First-principles data

CaIr₂SiSn in I4mm was studied in PET-OMAD-S (machine-learned potential), where its volume of the unit cell (10 atoms) equals 187.3 Å³.
Within MACE-MPA-0 (machine-learned potential), In₅ReCe in P4/mmm is found to have a unit cell volume (7 atoms) of 170.5 Å³.
Within DFT (PBEsol), Ge₇C in P4̄3m is found to have a volume of the conventional unit cell of 158.6 Å³ and a number of formula units Z of 1.
Within DFT (PBE), PtCs₂C₂ in P3̄m1 is found to have a unit-cell volume (5 atoms) of 150.4 Å³.
Pd₂SrSiSb in I4mm was studied in HSE12, where its cell volume V (Z = 2) equals 207.7 Å³.
Within PBE+D4, ordered Cd₀.₅Zn₀.₅Se in P4̄m2 is found to have a unit cell volume of 103.2 Å³, a number of atoms in the cell of 4 and a volume per atom of 25.80 Å³.
ZrSc₂O in Cmmm was studied in DFT (r2SCAN), where its conventional cell volume (Z = 2) equals 140.8 Å³.
Na2InGaTe4 in I-42m was studied in TPSSh, where its cell volume V (16 atoms) equals 587.7 Å³.
Within DFT (r2SCAN), Cr₃O₆H₂ in Cm is found to have a conventional cell volume of 188.8 Å³ and a number of atoms in the cell of 22.
MoHfN₂ in P6̄m2 was studied in DFT (PBE), where its unit cell volume (Z = 1) equals 44.13 Å³.
Within DFT (r2SCAN), Pt₂CuS₄ in P2/m is found to have a unit-cell volume of 250.7 Å³ and a number of formula units Z of 2.
Within DFT (r2SCAN), InCo₂PdSb in P3m1 is found to have a volume of the unit cell of 80.75 Å³ and a number of formula units Z of 1.
Within DFT (r2SCAN), IrNi₃Co₂ in Cmmm is found to have a conventional cell volume (12 atoms) of 136.9 Å³.
Within EAM (force field), AlW₂ in P3̄m1 is found to have a cell volume of 51.17 Å³, a number of atoms in the cell of 3 and a volume per atom of 17.06 Å³.
Within DFT (PBEsol), PtRh3Cu2Al6 in I4mm is found to have a unit cell volume of 318.0 Å³ and a number of atoms in the cell of 24.
Within Stillinger-Weber (force field), ZnHg₂Cd₂Te₅ in Imm2 is found to have a volume of the conventional unit cell of 653.2 Å³ and a number of formula units Z of 2.